Within MACE-MPA-0+D3(BJ) (machine-learned potential), Hg2Zn6S6TeSe in Pm is found to have a cell volume V (16 atoms) of 351.8 Å³.

La4AsPTe2 in Pmm2 was studied in PET-MAD-S 1.6 (machine-learned potential), where its cell volume V (Z = 1) equals 251.0 Å³.

B33 TiNi in Cmcm was studied in EAM (force field) (remark: doubtful: it relaxed to a cell whose proportions differ from the given one's by over 8%), where its cell volume V (8 atoms) equals 113.9 Å³.

Within optB88-vdW, BiSc2S in R-3m is found to have a cell volume V (hexagonal axes, 12 atoms) of 266.2 Å³.

ZnHgSnGeP4 in I-4 was studied in SG4, where its cell volume V equals 352.4 Å³, its number of formula units Z equals 2 and its volume per atom equals 22.03 Å³.

Within r2SCAN+rVV10, Sn3TaS3Se5 in Pm is found to have a cell volume V of 300.5 Å³ and a number of formula units Z of 1.

Within r2SCAN+U, LiV4O10 in P1 is found to have a cell volume V (15 atoms) of 209.8 Å³.

ZrTa5C5 in Cm was studied in DFT-r2SCAN, where its cell volume V (22 atoms) equals 270.6 Å³ and its volume per atom equals 12.30 Å³.

Within DFT-r2SCAN, Ta3Sm2NdO12 in C2/c is found to have a cell volume V (Z = 4) of 937.4 Å³.

Co4Nb4SiGe3 in P-43m was studied in DFT-PBEsol, where its cell volume V (12 atoms) equals 177.8 Å³ and its volume per atom equals 14.82 Å³.

Within rVV10, GaS in R-3m (remark: doubtful: it relaxed to a cell whose proportions differ from the given one's by over 8%) is found to have a cell volume V (hexagonal axes) of 269.6 Å³, a number of formula units Z of 6 and a volume per atom of 22.46 Å³.

Al2Bi2Ba3O3 in R32 was studied in DFT-r2SCAN, where its cell volume V (hexagonal axes, Z = 3) equals 831.3 Å³ and its volume per atom equals 27.71 Å³.

AlCuSeS in Cc was studied in DFT-r2SCAN, where its cell volume V equals 318.6 Å³ and its number of formula units Z equals 4.

PtTe in R-3m was studied in r2SCAN+rVV10, where its cell volume V (hexagonal axes) equals 291.2 Å³ and its number of atoms in the cell equals 12.

Ga2La4O in I4/mmm was studied in DFT-HSE06, where its cell volume V equals 390.9 Å³ and its number of atoms in the cell equals 14.

Within MACE-MPA-0 (machine-learned potential), Cu2CdSnS2Te2 in C2 is found to have a cell volume V of 417.8 Å³ and a number of atoms in the cell of 16.

MgNa4Si2Se6 in C2 was studied in PET-OMat-S (machine-learned potential), where its cell volume V (Z = 2) equals 633.8 Å³.

Within rev-vdW-DF2, GaInS2 in P6_3mc is found to have a cell volume V (8 atoms) of 194.2 Å³.

Ta2NbC3 in P4/nmm was studied in BEEF-vdW, where its cell volume V (12 atoms) equals 135.0 Å³.

BiNb6Sb in F4_132 was studied in DFT-r2SCAN, where its cell volume V (Z = 8) equals 1203 Å³.

Pt3SeSBr2 in Imm2 was studied in DFT-r2SCAN, where its cell volume V (14 atoms) equals 327.5 Å³.

Within r2SCAN+rVV10, Tl2SiSe2S in C2/m is found to have a cell volume V (Z = 4) of 667.0 Å³ and a volume per atom of 27.79 Å³.

Within DFT-PBEsol, silicon(IV) oxide in C2/c is found to have a cell volume V of 365.3 Å³ and a number of formula units Z of 8.

Ca3Lu4O9 in R32 was studied in DFT-r2SCAN, where its cell volume V (hexagonal axes, Z = 3) equals 691.2 Å³ and its volume per atom equals 14.40 Å³.